SrAs2Se3S (No. 1) by MS-PBEl -> volume of the conventional unit cell 215.1 Å³, number of atoms in the cell 7